{"formula": "In2Tl2Se3", "sg": "No. 12", "xc": "r²SCAN+rVV10", "volume [Å³ per atom]": 30.6}
{"formula": "Mn2Li6O5F3", "sg": "No. 12", "xc": "r²SCAN+U", "E_f [eV/atom]": -2.54}
{"formula": "NbFeSb", "sg": "F-43m", "xc": "vdW-DF-cx", "E_f [eV/atom]": -0.37}
{"formula": "diamond cubic Si", "sg": "No. 227", "case": "at 600 K", "xc": "r²SCAN", "third-order anharmonic force in classically sampled thermal configurations as a percent of the harmonic force": 19, "percentage of the inverse lifetime of heat-carrying phonons due to four-phonon collisions": 15, "percentage of lattice thermal conductivity from wave-like tunnelling": 1}
{"formula": "Zn17Y2", "sg": "No. 166", "xc": "PBEsol", "K0 [GPa]": 97}
{"formula": "defect chalcopyrite Ga2CdTe4", "xc": "r²SCAN+rVV10", "computed derivative of the smallest direct gap with respect to ln V [eV]": -2.72, "bulk modulus of elasticity [GPa]": 33.3}
{"formula": "Cu5Co4", "sg": "No. 139", "case": "on the lattice of Co4Pt5", "xc": "PBEsol", "net magnetization [Bohr magnetons per atom]": 0.79}
{"formula": "WHgO3F2", "sg": "No. 11", "xc": "r²SCAN", "Hg 5d electron count per atom (filled states)": 9.7, "mean energy of the filled mercury 5d states measured from the valence band edge [eV]": -4.44, "W 5d electron count per atom (filled states)": 3.0, "mean energy of the filled tungsten 5d states measured from the valence band edge [eV]": -4.14, "O 2p electron count per atom (filled states)": 4.9, "mean energy of the filled oxygen 2p states measured from the valence band edge [eV]": -2.39}